Computed values

- rhodium ditelluride (space group Pnnm, #58): DFT (PBEsol) conventional cell volume (6 atoms) 142.2 Å³, volume per atom 23.70 Å³